{"compound": "ThRh3", "space_group": "Pm-3m", "method": "vdW-DF-cx", "unit-cell volume (4 atoms) [Å³]": 68.00}
{"compound": "SnAg4Mn", "space_group": "R3m, No. 160", "method": "r²SCAN", "cell volume (hexagonal axes, 18 atoms) [Å³]": 345.3}
{"compound": "Pb4S2SeTe", "space_group": "P2/m, No. 10", "method": "optB88-vdW", "cell volume V [Å³]": 240.7, "number of formula units Z": 1}
{"compound": "HfNi3O5", "space_group": "Pc, No. 7", "method": "r2SCAN+U", "unit-cell volume [Å³]": 748.1, "number of formula units Z": 8}
{"compound": "Ru3Ni2", "space_group": "R-3m, No. 166", "method": "GGA-PBEsol", "unit cell volume (hexagonal axes) [Å³]": 185.5, "number of atoms in the cell": 15, "volume per atom [Å³]": 12.36}
{"compound": "Al2In5As5P2", "space_group": "R3m, No. 160", "method": "GGA-PBEsol", "unit-cell volume (hexagonal axes) [Å³]": 1083, "number of formula units Z": 3}
{"compound": "ScTi2N", "space_group": "R3m, No. 160", "method": "optPBE-vdW", "volume of the unit cell (hexagonal axes, Z = 3) [Å³]": 182.7}
{"compound": "LuRb3Br6", "space_group": "R-3, No. 148", "method": "r²SCAN", "cell volume (hexagonal axes) [Å³]": 1208, "number of formula units Z": 3}
{"compound": "Al2Cu4Mg3", "space_group": "C2/m, No. 12", "method": "r²SCAN", "cell volume V (18 atoms) [Å³]": 290.2}
{"compound": "Mg5CdS4Te2", "space_group": "P3m1, No. 156", "method": "SevenNet-0 (machine-learned potential)", "unit cell volume (Z = 1) [Å³]": 325.9}
{"compound": "In2Te3", "space_group": "R-3m, No. 166", "method": "HSE06+D3", "cell volume (hexagonal axes) [Å³]": 432.6, "number of formula units Z": 3}
{"compound": "MgAg2GeSe3Te", "space_group": "Cm, No. 8", "method": "SG4", "cell volume (Z = 2) [Å³]": 424.3}
{"compound": "W2Ge", "space_group": "P-31m", "method": "r²SCAN", "unit cell volume [Å³]": 167.5, "number of atoms in the cell": 9}
{"compound": "LiMoSbO6", "space_group": "Pna21", "method": "r²SCAN", "unit cell volume (36 atoms) [Å³]": 447.1}
{"compound": "Re3Ir", "space_group": "Pm-3m", "method": "SevenNet-0 (machine-learned potential)", "unit cell volume (Z = 1) [Å³]": 59.83}
{"compound": "PrMn9Bi5", "space_group": "P63/mmc", "method": "GGA-PBE", "cell volume V (Z = 2) [Å³]": 674.4}
{"compound": "Zn2HgBeS4", "space_group": "R3m, No. 160", "method": "SevenNet-l3i5 (machine-learned potential)", "unit cell volume (hexagonal axes) [Å³]": 486.4, "number of formula units Z": 3}
{"compound": "SnRh4Sc2Ge", "space_group": "P4/nmm, No. 129", "method": "PET-OMat-S (machine-learned potential)", "conventional cell volume (16 atoms) [Å³]": 256.1}
{"compound": "Ni3Mo", "space_group": "P63/mmc, No. 194", "method": "r²SCAN", "volume of the conventional unit cell (8 atoms) [Å³]": 92.66}
{"compound": "CoTi2Zr", "space_group": "Cmcm, No. 63", "method": "r²SCAN", "unit cell volume (Z = 4) [Å³]": 268.2}
{"compound": "Ba3Ge15Si8", "space_group": "Pm-3n, No. 223", "method": "r²SCAN", "unit cell volume (52 atoms) [Å³]": 1181}
{"compound": "MnMgBO4", "space_group": "Ccc2, No. 37", "method": "PBE+U", "volume of the unit cell [Å³]": 683.2, "number of atoms in the cell": 56, "volume per atom [Å³]": 12.20}
{"compound": "VMnCuO6", "space_group": "P3, No. 143", "method": "r²SCAN", "conventional cell volume (9 atoms) [Å³]": 85.86}
{"compound": "BeZnTe2", "space_group": "Pmc21, No. 26", "method": "r2SCAN+rVV10", "unit cell volume (Z = 2) [Å³]": 201.3}
{"compound": "Ti5O", "space_group": "C2/c, No. 15", "method": "r²SCAN", "cell volume [Å³]": 356.9, "number of atoms in the cell": 24}
{"compound": "ZrNi5As", "space_group": "P4/mmm", "method": "OFR2", "unit-cell volume [Å³]": 90.58, "number of formula units Z": 1}
{"compound": "PbCd15Ge16N32", "space_group": "P1", "method": "r2SCANh", "unit cell volume (Z = 1) [Å³]": 841.0, "volume per atom [Å³]": 13.14}
{"compound": "Au3In", "space_group": "P63/mmc", "method": "r²SCAN", "unit cell volume (8 atoms) [Å³]": 147.6}
{"compound": "GaSrBa2O", "space_group": "P4/mmm, No. 123", "method": "DFT-LDA", "volume of the conventional unit cell (Z = 1) [Å³]": 140.6, "volume per atom [Å³]": 28.11}
{"compound": "PtRh4Fe5", "space_group": "P4/mmm, No. 123", "method": "r²SCAN", "cell volume [Å³]": 135.4, "number of atoms in the cell": 10, "volume per atom [Å³]": 13.54}
{"compound": "HfRh", "space_group": "Cmcm", "method": "PET-OMat-S (machine-learned potential)", "cell volume (8 atoms) [Å³]": 142.3, "volume per atom [Å³]": 17.79}
{"compound": "WMoO5", "space_group": "Amm2, No. 38", "method": "PET-OMAD-S (machine-learned potential)", "unit-cell volume [Å³]": 183.5, "number of formula units Z": 2}